According to DFT-r2SCAN, Ba₂Mg₁₂In₅ [R-3m, #166] has a real part of the relative permittivity at 633 nm of -19 and an optical dielectric constant (imaginary part, 633 nm) of 23. According to r²SCAN+rVV10, strontium astatide (SrAt₂) [P-3m1, #164] (at T = 300 K) has a phonon thermal conductivity along the a axis of 1.1 W/m-K, a b-axis lattice thermal conductivity of 1.1 W/m-K and a lattice thermal conductivity κ_l in the c direction of 0.44 W/m-K. According to DFT-r2SCAN, Fr₂KZnF₆ [Fm-3m, #225] has an Im ε_inter at ħω = 0.5 eV of 0.00, an Im ε_inter at ħω = 0.75 eV of 0.38, an Im ε_inter at ħω = 1 eV of 1.1, an Im ε_inter at ħω = 1.25 eV of 0.74, an Im ε_inter at ħω = 1.5 eV of 0.31 and an Im ε_inter at ħω = 2 eV of 0.02. According to DFT-r2SCAN, Ti₆Rh₂N [P2₁/c, #14] has a real part of the relative permittivity at 633 nm of 2.2 and an optical dielectric constant (imaginary part, 633 nm) of 18. At the DFT-r2SCAN level, the (011) surface of Hf2ZnN [Cmcm] shows a surface energy σ of 2.03 J/m^2. According to DFT-r2SCAN, ScZr₂TiN₄ [P2/m, #10] has a N 2p electron count per atom (filled states) of 4.2 and an E_F-referenced center of mass of the occupied N 2p partial DOS of -5.02 eV. According to WC, Ca₂CoZnO₂S₂ [P3m1, #156] has a max. atomic spin moment m_s of 2.172 μ_B. According to r²SCAN+rVV10 with HSE06 band edges, a selenium vacancy defect in beta-gallium selenide [P6₃/mmc, #194] has a (0/−1) CTL above the VBM of 1.08 eV, a (0/−1) CTL below the CBM of 0.80 eV, a (−1/−2) CTL above the VBM of 1.47 eV and a (−1/−2) CTL below the CBM of 0.41 eV. According to r²SCAN+rVV10 shifted to the HSE06 gap, C16H8F2N2O2 [P21/c] has a calculated offset of the absorption onset above the band gap of 0.10 eV, an energy at which direct absorption first reaches 10 per micrometre of 1.56 eV and a theoretical maximum power conversion efficiency of a 0.5 μm thick solar cell from direct absorption of 23.4 %. At the r²SCAN+rVV10 level, C₉H₂₀Cl₂O₄Ti [P-1, #2] shows a ΔH_f of -0.57 eV atom⁻¹. At the r²SCAN with spin–orbit coupling level, BeIn₂S₄ [I-42m, #121] shows a magnitude of the valence-band spin splitting of 0.00 meV and a spin-splitting energy ΔE (CB) of 0.00 meV. According to DFT-r2SCAN, FeSeS [P2₁/c, #14] has an energy offset between the first and second valence bands of 0.10 eV.